Calculated properties

HSE predicts that Li2CaNb4O8 (space group P-62m, #189) has a cell volume V of 496.8 Å³ and a number of formula units Z of 3.
GGA-PBE predicts that SiC3 (space group C2) has a unit cell volume (24 atoms) of 185.4 Å³.
PET-OMat-S (machine-learned potential) predicts that InAlPAs (space group Pmn21, #31) has a conventional cell volume (8 atoms) of 198.9 Å³.
r²SCAN gives LaIrP (space group I41md, #109) a unit cell volume (Z = 4) of 247.7 Å³ and a volume per atom of 20.64 Å³.
MACE-MPA-0 (machine-learned potential) gives VNbO4 (space group P2/c, #13) a unit cell volume (12 atoms) of 138.3 Å³.
r²SCAN gives Sc2Pd3Sn (space group P-3m1, #164) a unit cell volume (Z = 2) of 211.8 Å³.
r²SCAN predicts that Sc2Au (space group Pnma) has a unit-cell volume of 255.1 Å³ and a number of atoms in the cell of 12.
GGA-PBEsol gives Na2B2ZrO6 (space group R-3m, #166) a volume of the unit cell (hexagonal axes, Z = 3) of 382.5 Å³ and a volume per atom of 11.59 Å³.
GGA-PBEsol gives Sr2Ca2MgZn3 (space group Fmmm) a unit-cell volume (64 atoms) of 1746 Å³.
r²SCAN predicts that Tb2Fe3Si5 (space group P4/mnc, #128) has a unit cell volume (Z = 4) of 586.0 Å³.
EAM (force field) gives Ag7PdAl (space group Imm2, #44) a unit-cell volume of 299.7 Å³, a number of formula units Z of 2 and a volume per atom of 16.65 Å³.
GGA-PBE predicts that KLiTe (space group P4/nmm, #129) has a unit cell volume of 182.8 Å³, a number of atoms in the cell of 6 and a volume per atom of 30.46 Å³.
r²SCAN predicts that RbCu2H3 (space group Cmcm, #63) has a volume of the conventional unit cell (Z = 4) of 377.3 Å³ and a volume per atom of 15.72 Å³.
r²SCAN predicts that Ba4TiReO8 (space group Cmmm, #65) has a unit cell volume (28 atoms) of 432.6 Å³.
HSE gives BaSrInSbO6 (space group R3, #146) a volume of the unit cell (hexagonal axes) of 413.1 Å³ and a number of formula units Z of 3.
HSE predicts that CrB-type NiB has a conventional cell volume (Z = 4) of 62.64 Å³.
r2SCAN+U predicts that VO2F (space group Pmma, #51) has a cell volume V of 116.5 Å³ and a number of atoms in the cell of 8.
PET-OMat-S (machine-learned potential) predicts that CuFeRh2F12 (space group P-1, #2) has a volume of the conventional unit cell of 202.3 Å³ and a number of formula units Z of 1.
r²SCAN gives Nd2Zn2Ga3 (space group Cmcm, #63) a unit cell volume (28 atoms) of 580.7 Å³.
GGA-PBEsol predicts that Y3C (space group R-3c, #167) has a unit cell volume (hexagonal axes, 24 atoms) of 574.8 Å³.
r2SCAN+U gives β-KCeF4 a cell volume V of 371.5 Å³ and a number of atoms in the cell of 24.
PET-OMAD-S (machine-learned potential) gives WTiO4 (space group Cmmm, #65) a unit-cell volume of 128.8 Å³ and a number of atoms in the cell of 12.
r2SCAN+U predicts that Cs2Ge2O5 (space group I213) has a conventional cell volume of 740.9 Å³, a number of formula units Z of 4 and a volume per atom of 20.58 Å³.
r²SCAN gives Y2C electride (space group R-3m) a volume of the unit cell (hexagonal axes, Z = 3) of 208.4 Å³.
r²SCAN gives CsCr5Te2Se6 (space group C2/m, #12) a unit cell volume of 676.2 Å³ and a number of atoms in the cell of 28.
vdW-DF3-opt2 gives moncheite (PtTe2) a unit cell volume (3 atoms) of 74.91 Å³ and a volume per atom of 24.97 Å³.
r2SCAN+rVV10 gives quartz-type BPO4 (space group P3121) a cell volume of 169.4 Å³ and a number of atoms in the cell of 18.
r²SCAN gives Mg2Si2AsP3 (space group C2, #5) a cell volume V of 343.2 Å³, a number of atoms in the cell of 16 and a volume per atom of 21.45 Å³.
GGA-PBEsol predicts that MgCdCuO3 (space group P3m1, #156) has a unit cell volume (12 atoms) of 155.8 Å³.
r²SCAN gives Ge7S5SeTe (space group R3m) (remark: doubtful: it relaxed to a cell whose proportions differ from the given one's by over 8%) a cell volume (hexagonal axes) of 950.2 Å³, a number of atoms in the cell of 42 and a volume per atom of 22.62 Å³.
r²SCAN predicts that Ta2Nb2BeB3 (space group Pmm2) has a unit-cell volume of 93.52 Å³ and a number of atoms in the cell of 8.
rigid-ion Morse (force field) predicts that Ca2SiGeO6 (space group Fm-3m, #225) has a cell volume (40 atoms) of 403.2 Å³ and a volume per atom of 10.08 Å³.